Simulation summary

Formula, Space group, Functional, Result
Pb2Pd(SeO3)2Cl2, "P2_1/c, No. 14", r2SCAN meta-GGA, unit cell volume (Z = 2) 480.7 Å³; volume per atom 18.49 Å³
LiLaCdSb2, Cmc21, r2SCAN+rVV10, unit cell volume (20 atoms) 546.6 Å³
AgBiSe2 (silver bismuth selenide), "I4_1/amd, No. 141", DFT (PBEsol), unit cell volume 383.3 Å³; number of atoms in the cell 16
Zr2HgI2Br2, "C2/m, No. 12", PET-OMAD-S (machine-learned potential), unit cell volume 445.2 Å³; number of formula units Z 2
HoNiP, P63/mmc, r2SCAN meta-GGA, unit cell volume (Z = 4) 197.9 Å³
TiMo7, "P4/mmm, No. 123", r2SCAN+D3(BJ)-ATM, unit cell volume (8 atoms) 123.9 Å³
MgCd2S3, "P-3m1, No. 164", WC, unit cell volume 114.7 Å³; number of formula units Z 1; volume per atom 19.11 Å³
CBrN, "Pmmn, No. 59", r2SCAN+D3(BJ), unit cell volume 131.0 Å³; number of formula units Z 2